Simulation summary

## Au5GeBi (P4/mmm)
DFT (r2SCAN) results
ε_1 at 633 nm: -10
optical dielectric constant (imaginary part, 633 nm): 24